Simulation summary

AlP3 (R-3m)
functional: PET-OMAD-S (machine-learned potential)
cell volume (hexagonal axes): 393.0 Å³
number of atoms in the cell: 24

C9H7NO4Zn (C2/c)
functional: r2SCAN+rVV10
unit-cell volume (Z = 4): 785.0 Å³

CuSe (C2/m)
functional: vdW-DF3-opt2
conventional cell volume: 140.6 Å³
number of formula units Z: 4

Fr2MoO2S2 (C2/c)
functional: r2SCAN+rVV10
conventional cell volume (Z = 4): 810.6 Å³
volume per atom: 28.95 Å³

TlV₈Se₁₄S₂ (P2/m, no. 10)
functional: r2SCAN
cell volume V: 638.8 Å³
number of atoms in the cell: 25
volume per atom: 25.55 Å³

TaNb₂Mn₃Co₃Ga₃ (Imm2, no. 44)
functional: r2SCAN
cell volume V (Z = 2): 308.0 Å³

zinc-blende ZnSe (F-43m, no. 216)
functional: PBEsol
unit cell volume (Z = 4): 179.2 Å³

Mg₄Se₃S (P-43m, no. 215)
functional: SevenNet-0 (machine-learned potential)
unit cell volume: 208.0 Å³
number of formula units Z: 1
volume per atom: 26.00 Å³

Mo₂Te₃ (Cmcm, no. 63)
functional: r2SCAN+rVV10
volume of the unit cell: 3042 Å³
number of formula units Z: 24

Heusler Cu2TiIn (Fm-3m)
functional: r2SCAN
unit cell volume (16 atoms): 238.1 Å³
volume per atom: 14.88 Å³

MnPtGe (P42/mmc)
functional: MACE-MPA-0 (machine-learned potential)
unit cell volume (6 atoms): 108.6 Å³
volume per atom: 18.10 Å³

W₉Cu (Cmmm, no. 65)
functional: PBEsol
cell volume: 306.3 Å³
number of atoms in the cell: 20